First-principles data

- orthorhombic TiIrPtNi (Pmmm, orthorhombic): PBEsol+DMFT max. long-lived d moment (PM state) 0.184 Bohr magnetons, maximum short-time (τ = 0) d-shell moment 1.565 Bohr magnetons, quasi-particle mass in units of the bare band mass 1.334
- KPd2P2 (I4/mmm): PBEsol+DMFT max. long-lived d moment (PM state) 0.031 Bohr magnetons, maximum short-time (τ = 0) d-shell moment 0.828 Bohr magnetons, quasi-particle mass in units of the bare band mass 1.022
- hexagonal Mg2NiAl (P6_3/mmc, hexagonal), +0.75% uniaxial strain along [1-100]: PBEsol+DMFT max. long-lived d moment (PM state) 0.028 Bohr magnetons, maximum short-time (τ = 0) d-shell moment 0.901 Bohr magnetons, quasi-particle mass in units of the bare band mass 1.069
- rock-salt zirconium nitride, substitutional Pd on the Zr site, 1 in 16: PBEsol+DMFT max. long-lived d moment (PM state) 0.000 Bohr magnetons, maximum short-time (τ = 0) d-shell moment 0.718 Bohr magnetons
- tetragonal MoIr2Co (I4/mmm, tetragonal), (100) slab, 5.7 Å film: PBEsol+DMFT max. long-lived d moment (PM state) 1.393 Bohr magnetons, maximum short-time (τ = 0) d-shell moment 1.822 Bohr magnetons, quasi-particle mass in units of the bare band mass 2.321
- cubic Mo4Au3O12 (Im-3, cubic), +1% biaxial strain in the (001) plane: PBEsol+DMFT max. long-lived d moment (PM state) 0.167 Bohr magnetons, maximum short-time (τ = 0) d-shell moment 1.648 Bohr magnetons, quasi-particle mass in units of the bare band mass 1.181
- trigonal MoW2AlN4 (P3m1, trigonal): PBEsol+DMFT max. long-lived d moment (PM state) 0.165 Bohr magnetons, maximum short-time (τ = 0) d-shell moment 1.754 Bohr magnetons, quasi-particle mass in units of the bare band mass 1.049
- monoclinic MnRu2Co3 (C2/m, monoclinic), on the lattice of MnFe2Co3: PBEsol+DMFT max. long-lived d moment (PM state) 2.260 Bohr magnetons, maximum short-time (τ = 0) d-shell moment 2.783 Bohr magnetons
- tetragonal VFe2Ni5 (I4/mmm, tetragonal): PBEsol+DMFT max. long-lived d moment (PM state) 1.813 Bohr magnetons, maximum short-time (τ = 0) d-shell moment 2.330 Bohr magnetons
- monoclinic BaTi2AlO6 (Cm, monoclinic): PBEsol+DMFT max. long-lived d moment (PM state) 0.983 Bohr magnetons, maximum short-time (τ = 0) d-shell moment 1.386 Bohr magnetons
- rhombohedral Au2NiRhO4 (R-3m, rhombohedral), 2 + 2 superlattice: PBEsol+DMFT max. long-lived d moment (PM state) 1.756 Bohr magnetons, maximum short-time (τ = 0) d-shell moment 1.827 Bohr magnetons
- tetragonal Na3FeO4 (sodium ferrate(V)) (I4/mmm, tetragonal): PBEsol+DMFT (remark: not the ground state) max. long-lived d moment (PM state) 3.069 Bohr magnetons, maximum short-time (τ = 0) d-shell moment 3.326 Bohr magnetons
- trigonal Ti9In3O2 (P-3m1, trigonal): PBEsol+DMFT max. long-lived d moment (PM state) 0.348 Bohr magnetons, maximum short-time (τ = 0) d-shell moment 1.671 Bohr magnetons
- hollandite-type KCr4O8: PBEsol+DMFT max. long-lived d moment (PM state) 2.177 Bohr magnetons, maximum short-time (τ = 0) d-shell moment 2.522 Bohr magnetons
- triclinic C11H15CuCl2N2O2 (P1, triclinic), at 2 GPa: PBEsol+DMFT max. long-lived d moment (PM state) 0.040 Bohr magnetons, maximum short-time (τ = 0) d-shell moment 0.740 Bohr magnetons
- trigonal CoNiW2P4 (P-3m1, trigonal), +1.5% shear strain between [0001] and [1-100]: PBEsol+DMFT max. long-lived d moment (PM state) 0.082 Bohr magnetons, maximum short-time (τ = 0) d-shell moment 1.310 Bohr magnetons, quasi-particle mass in units of the bare band mass 1.118
- tetragonal MnSi2 (manganese disilicide) (P4/mmm, tetragonal): PBEsol+DMFT max. long-lived d moment (PM state) 0.461 Bohr magnetons, maximum short-time (τ = 0) d-shell moment 1.818 Bohr magnetons, quasi-particle mass in units of the bare band mass 1.498
- tetragonal PtRuNi2Si2 (P4mm, tetragonal): PBEsol+DMFT max. long-lived d moment (PM state) 0.279 Bohr magnetons, maximum short-time (τ = 0) d-shell moment 1.479 Bohr magnetons, quasi-particle mass in units of the bare band mass 1.309
- MgCuF4 (P21/c), on the lattice of MgAgF4: PBEsol+DMFT max. long-lived d moment (PM state) 0.981 Bohr magnetons, maximum short-time (τ = 0) d-shell moment 0.993 Bohr magnetons
- PtNi (Pmmn): PBEsol+DMFT max. long-lived d moment (PM state) 0.347 Bohr magnetons, maximum short-time (τ = 0) d-shell moment 1.061 Bohr magnetons, quasi-particle mass in units of the bare band mass 1.712
- tetragonal Mn2Fe3Rh2Ni3 (P4/mmm, tetragonal): PBEsol+DMFT max. long-lived d moment (PM state) 2.274 Bohr magnetons, maximum short-time (τ = 0) d-shell moment 2.879 Bohr magnetons
- tetragonal TiPd2Zn3 (P4mm, tetragonal), neutral antisite Zn on the Pd sublattice (next to 4 Pd, 4 Ti and 6 Zn), 24-atom cell: PBEsol+DMFT max. long-lived d moment (PM state) 0.539 Bohr magnetons, maximum short-time (τ = 0) d-shell moment 1.783 Bohr magnetons
- YMn2Ge2 (I4/mmm): PBEsol+DMFT max. long-lived d moment (PM state) 3.136 Bohr magnetons, maximum short-time (τ = 0) d-shell moment 3.391 Bohr magnetons
- monoclinic ordered Y2Co2In0.5Ga0.5 (C2/m, monoclinic): PBEsol+DMFT max. long-lived d moment (PM state) 0.305 Bohr magnetons, maximum short-time (τ = 0) d-shell moment 1.477 Bohr magnetons, quasi-particle mass in units of the bare band mass 1.415
- gamma-trititanium pentoxide, -2.4% uniaxial strain along [100]: PBEsol+DMFT max. long-lived d moment (PM state) 0.540 Bohr magnetons, maximum short-time (τ = 0) d-shell moment 1.374 Bohr magnetons, quasi-particle mass in units of the bare band mass 1.633
- RbNiC2N2Br (I4/mmm): PBEsol+DMFT max. long-lived d moment (PM state) 1.778 Bohr magnetons, maximum short-time (τ = 0) d-shell moment 1.856 Bohr magnetons
- hexagonal Fe3GaPb2 (P6/mmm, hexagonal): PBEsol+DMFT max. long-lived d moment (PM state) 2.080 Bohr magnetons, maximum short-time (τ = 0) d-shell moment 2.505 Bohr magnetons
- rhombohedral Fe3CoNi3 (R3m, rhombohedral), (11-20) slab, 3.7 Å film: PBEsol+DMFT max. long-lived d moment (PM state) 2.692 Bohr magnetons, maximum short-time (τ = 0) d-shell moment 2.864 Bohr magnetons
- tetragonal CrN (chromium nitride) (I4/mmm, tetragonal): PBEsol+DMFT max. long-lived d moment (PM state) 2.747 Bohr magnetons, maximum short-time (τ = 0) d-shell moment 2.976 Bohr magnetons
- trigonal TiMoS2Te2 (P3m1, trigonal): PBEsol+DMFT max. long-lived d moment (PM state) 0.118 Bohr magnetons, maximum short-time (τ = 0) d-shell moment 1.778 Bohr magnetons
- triclinic LiHFeAsO5 (P-1, triclinic), substitutional P on the O site (site 4 of 5), 1 in 20: PBEsol+DMFT (remark: not the ground state) max. long-lived d moment (PM state) 4.737 Bohr magnetons, maximum short-time (τ = 0) d-shell moment 4.762 Bohr magnetons
- FeCo3Ni2 (P3m1): PBEsol+DMFT max. long-lived d moment (PM state) 1.282 Bohr magnetons, maximum short-time (τ = 0) d-shell moment 2.182 Bohr magnetons, quasi-particle mass in units of the bare band mass 2.184